{"formula": "AgGdPb", "sg": "P6₃/mmc, no. 194", "xc": "PBEsol", "remark": "another spin order may be lower", "total magnetic moment [μB per formula unit]": 7.28}
{"formula": "Mn₂SSe₂", "sg": "R3̄m, no. 166", "xc": "r2SCAN+rVV10", "net magnetic moment [μB/formula unit]": 8.0}
{"formula": "Al₂Co₂Pt", "sg": "I4/mmm, no. 139", "xc": "PBE", "remark": "another spin order may be lower", "total magnetic moment per formula unit [μB]": 2.43}
{"formula": "Li₃NbSe₄", "sg": "Pmn2₁, no. 31", "xc": "r2SCAN+rVV10", "magnetic moment [μB/formula unit]": 0.00}
{"formula": "K2SnTe5", "sg": "I4/mcm", "xc": "r2SCAN+rVV10", "magnetic moment per formula unit [μB]": 0.00}
{"formula": "Ra2YBiO6", "sg": "Fm-3m", "xc": "r²SCAN", "total magnetization [μB per formula unit]": 0.00}
{"formula": "Li₇Pt₂", "sg": "P3̄m1, no. 164", "xc": "r²SCAN", "net magnetic moment per f.u. [μB]": 0.00}
{"formula": "CsGaSb₄", "sg": "Pnma, no. 62", "xc": "r²SCAN", "total spin moment [μB/formula unit]": 0.00}
{"formula": "Cu₂HfTe₄Zn", "sg": "P4̄2m, no. 111", "xc": "r²SCAN", "total magnetic moment [μB/formula unit]": 0.00}
{"formula": "GaInSbSe₂", "sg": "R3̄m, no. 166", "xc": "r2SCAN+rVV10", "net magnetic moment [μB/formula unit]": 0.00}
{"formula": "B₂CeIr₃", "sg": "P6/mmm, no. 191", "xc": "PBE", "magnetic moment per formula unit [μB]": 0.59}
{"formula": "BaSrRu2O6", "sg": "Imm2", "xc": "WC", "remark": "another spin order may be lower", "magnetic moment [μB/formula unit]": 3.21}
{"formula": "Cl₂Hf", "sg": "P6₃/mmc, no. 194", "xc": "HSE06+D3", "magnetic moment per formula unit [μB]": 0.00}
{"formula": "V3Mn2Fe", "sg": "P4/mmm", "xc": "LDA", "total spin moment [μB per formula unit]": 0.33}
{"formula": "Sm2O3", "sg": "R-3", "xc": "r²SCAN", "remark": "4f moments left out", "magnetic moment per formula unit [μB]": 0.00}
{"formula": "CEuOSi", "sg": "P3m1, no. 156", "xc": "LAK", "remark": "another spin order may be lower", "total magnetic moment per formula unit [μB]": 6.18}
{"formula": "Be₂CLi₄O₂", "sg": "P3̄m1, no. 164", "xc": "r²SCAN", "net magnetic moment per f.u. [μB]": 0.00}
{"formula": "AcBi₂KNa₂Se₆", "sg": "C2/m, no. 12", "xc": "r2SCAN+rVV10", "net moment [μB/formula unit]": 0.00}
{"formula": "O₂PtRh", "sg": "P6₃/mmc, no. 194", "xc": "r²SCAN", "total magnetic moment [μB per formula unit]": 0.00}
{"formula": "Cd₂PoSe", "sg": "I4̄2d, no. 122", "xc": "HSE06", "total spin moment [μB/formula unit]": 0.00}
{"formula": "Cl₅CoRb₂", "sg": "P4/mmm, no. 123", "xc": "r2SCAN+U", "magnetic moment [μB/formula unit]": 0.00}
{"formula": "HgSn₂Sr₄", "sg": "R3̄m, no. 166", "xc": "r²SCAN", "net magnetic moment [μB/formula unit]": 0.00}
{"formula": "Ca₂P₂Se₆", "sg": "P2₁/c, no. 14", "xc": "r²SCAN", "total magnetic moment per formula unit [μB]": 0.00}
{"formula": "BiBr₂I", "sg": "Pnma, no. 62", "xc": "r2SCAN+D3", "total spin moment [μB/formula unit]": 0.00}
{"formula": "RbNa2MoO4", "sg": "I-42m", "xc": "r2SCAN+U", "total magnetization [μB per formula unit]": 0.00}
{"formula": "Al₄As₅In", "sg": "P2₁, no. 4", "xc": "r2SCAN+rVV10", "net moment per formula unit [μB]": 0.00}
{"formula": "InNbO4", "sg": "C2/m", "xc": "r²SCAN", "total spin moment per formula unit [μB]": 0.00}
{"formula": "Ag₈Al₉Ce₂", "sg": "R3̄m, no. 166", "xc": "PBE", "total magnetic moment [μB/formula unit]": 0.00}
{"formula": "Mn2SWO7", "sg": "P21", "xc": "PBE+U", "net magnetic moment [μB per formula unit]": 0.00}
{"formula": "infinite-layer NiO₂Y", "xc": "PBEsol+U+SOC", "remark": "doubtful", "net moment per formula unit [μB]": 0.16}
{"formula": "CoNi12Cu3", "sg": "P4/mmm", "xc": "LDA", "remark": "another spin order may be lower", "total spin moment [μB/formula unit]": 7.84}
{"formula": "As₄B₃Ba₂Mg₂N₃Zn₂", "sg": "P321, no. 150", "xc": "r²SCAN", "magnetic moment [μB/formula unit]": 0.00}